SG4 run on Ga7N2P5 (space group I-4m2) finished: unit cell volume (28 atoms) = 480.4 Å³
TM run on BaNi2As2 (space group P-3m1) finished: cell volume V (5 atoms) = 100.2 Å³, volume per atom = 20.05 Å³
SevenNet-l3i5 (machine-learned potential) run on Cr₄TiSe₈ (space group P-3m1) finished: unit cell volume = 269.1 Å³, number of atoms in the cell = 13
DFT-r2SCAN run on SrMg₄O₅ (space group Cmc2₁) finished: cell volume = 1838 Å³, number of formula units Z = 16
PET-OMat-S (machine-learned potential) run on Sc2IrCo (space group Fm-3m) finished: volume of the conventional unit cell (16 atoms) = 258.3 Å³, volume per atom = 16.14 Å³
DFT-PBEsol run on IrPt (space group R-3m) finished: unit cell volume (hexagonal axes) = 174.6 Å³, number of formula units Z = 6
DFT-r2SCAN run on Y4Ir3Ag (space group R-3m) finished: unit cell volume (hexagonal axes) = 496.1 Å³, number of atoms in the cell = 24
DFT-PBE run on Mg2Cd2ZnHgTe6 (space group C2) finished: cell volume (Z = 2) = 820.1 Å³
DFT-PBEsol run on InBSb₂ (space group P3m1) finished: unit cell volume (4 atoms) = 101.2 Å³, volume per atom = 25.30 Å³
DFT-r2SCAN run on Ca4MgTe5 (space group R-3m) finished: cell volume V (hexagonal axes) = 938.6 Å³, number of atoms in the cell = 30, volume per atom = 31.29 Å³
r2SCAN+rVV10 run on CsAgFe₂Te₄ (space group P2) finished: unit-cell volume = 289.4 Å³, number of formula units Z = 1
HISS run on Lu₂AsBi (space group R-3m) finished: conventional cell volume (hexagonal axes, Z = 3) = 315.5 Å³
DFT-r2SCAN run on Rh₄Ge (space group Cmmm) finished: volume of the conventional unit cell = 149.5 Å³, number of atoms in the cell = 10, volume per atom = 14.95 Å³
GFN1-xTB (tight binding) run on InGa₄P₂As₃ (space group R3m) finished: volume of the unit cell (hexagonal axes, 30 atoms) = 708.4 Å³, volume per atom = 23.61 Å³
DFT-r2SCAN run on TaGaAl2 (space group I4/mmm) finished: unit cell volume = 125.0 Å³, number of atoms in the cell = 8
DFT-HSE06 run on Co₂Pt₂Cu₃ (space group C2/m) finished: unit cell volume (14 atoms) = 186.6 Å³
DFT-r2SCAN run on half-Heusler MnNiSb finished: conventional cell volume = 204.7 Å³, number of atoms in the cell = 12
PBE+D3(BJ) run on NbMo₃S₈ (space group Pmm2) finished: unit cell volume (Z = 1) = 210.0 Å³, volume per atom = 17.50 Å³
DFT-r2SCAN run on Be₂VN₃ (space group Cmc2₁) finished: unit cell volume = 209.3 Å³, number of atoms in the cell = 24
PET-MAD-S 1.6 (machine-learned potential) run on In₂AuSb₃ (space group P-3m1) finished: volume of the conventional unit cell (6 atoms) = 160.5 Å³
MACE-MPA-0 (machine-learned potential) run on YZrCoNiAl (space group Pmm2) finished: cell volume V = 174.2 Å³, number of formula units Z = 2
DFT-HSE06 run on Ba₂TiPoO₆ (space group Fm-3m) finished: volume of the unit cell (Z = 4) = 585.2 Å³, volume per atom = 14.63 Å³
PET-OMat-S (machine-learned potential) run on Rh3CuGa2 (space group P-3m1) finished: conventional cell volume (Z = 1) = 81.82 Å³
PET-OMat-S (machine-learned potential) run on ScZnInO₄ (space group Imma) finished: conventional cell volume (28 atoms) = 356.8 Å³
DFT-r2SCAN run on CoRh4 (space group R-3m) finished: cell volume (hexagonal axes, 15 atoms) = 199.3 Å³
MACE-MPA-0 (machine-learned potential) run on CsCl-type ZrRu finished: unit cell volume = 35.21 Å³, number of atoms in the cell = 2, volume per atom = 17.60 Å³
MACE-MPA-0 (machine-learned potential) run on ferroelectric LiTaO₃ (space group R3c) finished: cell volume (hexagonal axes) = 326.0 Å³, number of formula units Z = 6
r2SCAN+U+rVV10 run on YCoTiI₇ (space group P-1) finished: unit cell volume (Z = 2) = 726.4 Å³, volume per atom = 36.32 Å³
DFT-PBEsol run on rock-salt SnS finished: conventional cell volume = 189.2 Å³, number of formula units Z = 4
rigid-ion Morse (force field) run on scheelite-type ZrGeO₄ finished: volume of the unit cell = 252.9 Å³, number of formula units Z = 4
GAM run on La₂AlSi₂ (space group Immm) finished: conventional cell volume = 211.3 Å³, number of formula units Z = 2
DFT-r2SCAN run on LaPtPdIn (space group P6₃mc) finished: cell volume V (Z = 2) = 176.2 Å³